Computed values

When CsGeF₃ (R3c) is calculated with DFT-PBEsol, the average volume per atom is 21 Å³ per atom.